DFT results

| crystal | symmetry | functional | result | lab value |
|---|---|---|---|---|
| Mg<sub>2</sub>Pd<sub>2</sub>Pt<sub>3</sub> | C2/m | r²SCAN | modulus of rigidity 60.4 GPa; elastic modulus (E) 161 GPa; Poisson coefficient 0.34; crystallographic density D<sub>x</sub> 13.1 g/cm3; B 164 GPa; universal anisotropy index A^U 0.90 | - |
| Ni4Zn5 | I4/mmm | r²SCAN | modulus of rigidity 58.9 GPa; elastic modulus (E) 157 GPa; Poisson coefficient 0.33; crystallographic density D<sub>x</sub> 8.73 g/cm3; B 157 GPa; universal anisotropy index A^U 1.6 | - |
| ReN<sub>2</sub>H | P3m1 | r²SCAN+rVV10 | modulus of rigidity 63 GPa; elastic modulus (E) 169 GPa | - |
| BaSiP<sub>2</sub> | I-42d | r²SCAN+rVV10 | modulus of rigidity 32.7 GPa; elastic modulus (E) 83.1 GPa; Poisson coefficient 0.27; crystallographic density D<sub>x</sub> 3.87 g/cm3; B 55.5 GPa; universal anisotropy index A^U 0.42 | - |
| Zr<sub>4</sub>CoGe<sub>3</sub> | Pm | r²SCAN | modulus of rigidity 73.2 GPa; elastic modulus (E) 185 GPa; Poisson coefficient 0.27; crystallographic density D<sub>x</sub> 7.22 g/cm3; B 133 GPa; universal anisotropy index A^U 0.56 | - |
| CuScSeS | P3m1 | r²SCAN | modulus of rigidity 33 GPa; elastic modulus (E) 89 GPa | - |
| V5Cr3 | P4/mmm | r²SCAN | modulus of rigidity 54 GPa | - |
| MoPd<sub>4</sub>Cu | Pmmm | r²SCAN | modulus of rigidity 53.8 GPa; elastic modulus (E) 148 GPa; Poisson coefficient 0.38; crystallographic density D<sub>x</sub> 11.2 g/cm3; B 203 GPa | - |
| Ag3SeF2 | Immm | r²SCAN | modulus of rigidity 9.0 GPa; elastic modulus (E) 25.8 GPa; Poisson coefficient 0.44; crystallographic density D<sub>x</sub> 7.28 g/cm3; B 70.5 GPa; universal anisotropy index A^U 4.9 | - |
| Cs2MnP2O7 | Pnma | r²SCAN+U | modulus of rigidity 15.0 GPa; elastic modulus (E) 39.2 GPa; Poisson coefficient 0.31; crystallographic density D<sub>x</sub> 3.76 g/cm3; B 31.4 GPa; universal anisotropy index A^U 0.98 | density = 3.775 g/cm³ (calculated from X-ray cell) |
| Ba3SiO5 | I4/mcm | r²SCAN+rVV10 | modulus of rigidity 43 GPa; elastic modulus (E) 111 GPa | - |
| LaNiIr | Imma | r²SCAN | modulus of rigidity 42.4 GPa; elastic modulus (E) 116 GPa; Poisson coefficient 0.37; crystallographic density D<sub>x</sub> 12.3 g/cm3; B 148 GPa; universal anisotropy index A^U 0.38 | - |
| CsPd2Sb | P63/mmc | r²SCAN+rVV10 | modulus of rigidity 18 GPa; elastic modulus (E) 49 GPa | - |
| BaIr<sub>2</sub>B<sub>2</sub> | I4/mmm | r²SCAN | modulus of rigidity 67.0 GPa; elastic modulus (E) 167 GPa; Poisson coefficient 0.25; crystallographic density D<sub>x</sub> 10.2 g/cm3; B 98.5 GPa; universal anisotropy index A^U 2.6 | - |
| PrMg2 | Fd-3m | r²SCAN | modulus of rigidity 20.8 GPa; elastic modulus (E) 53.0 GPa; Poisson coefficient 0.28; crystallographic density D<sub>x</sub> 3.80 g/cm3; B 39.6 GPa; universal anisotropy index A^U 0.45 | - |
| NiV2O6 | C2/m | r²SCAN+U+rVV10 | modulus of rigidity 55 GPa; elastic modulus (E) 139 GPa | - |
| SrPbW<sub>2</sub>O<sub>8</sub> | I-4 | r²SCAN+rVV10 | modulus of rigidity 32 GPa; elastic modulus (E) 85 GPa | - |
| monoclinic lanthanum vanadate | - | r²SCAN+U | modulus of rigidity 42 GPa; elastic modulus (E) 112 GPa | - |
| ordered CoGa<sub>0.75</sub>Al<sub>0.25</sub> | P4/mmm | r²SCAN | modulus of rigidity 99.7 GPa; elastic modulus (E) 254 GPa; Poisson coefficient 0.27; crystallographic density D<sub>x</sub> 8.48 g/cm3; B 186 GPa; universal anisotropy index A^U 0.80 | - |
| BaSi<sub>6</sub>ON<sub>8</sub> | Imm2 | r²SCAN | modulus of rigidity 110 GPa; elastic modulus (E) 273 GPa; Poisson coefficient 0.25; crystallographic density D<sub>x</sub> 3.77 g/cm3; B 178 GPa; universal anisotropy index A^U 0.39 | - |
| Sr<sub>2</sub>Pd<sub>3</sub>Sb | R-3m | r²SCAN | modulus of rigidity 27.3 GPa; elastic modulus (E) 73.5 GPa; Poisson coefficient 0.35; crystallographic density D<sub>x</sub> 7.78 g/cm3; B 78.9 GPa; universal anisotropy index A^U 0.64 | - |
| Pd<sub>6</sub>PtAg<sub>2</sub> | C2/m | r²SCAN | modulus of rigidity 47.2 GPa; elastic modulus (E) 129 GPa; Poisson coefficient 0.37; crystallographic density D<sub>x</sub> 12.5 g/cm3; B 165 GPa; universal anisotropy index A^U 2.0 | - |
| Mn<sub>4</sub>Co<sub>3</sub> | R-3 | r²SCAN | modulus of rigidity 104 GPa; elastic modulus (E) 259 GPa; Poisson coefficient 0.25; crystallographic density D<sub>x</sub> 7.91 g/cm3; B 170 GPa; universal anisotropy index A^U 0.32 | - |
| Na<sub>4</sub>Ni(P<sub>2</sub>O<sub>7</sub>)F<sub>2</sub> | Imma | r²SCAN+U | modulus of rigidity 31.7 GPa; elastic modulus (E) 80.5 GPa; Poisson coefficient 0.27; crystallographic density D<sub>x</sub> 2.95 g/cm3; B 57.9 GPa; universal anisotropy index A^U 0.14 | - |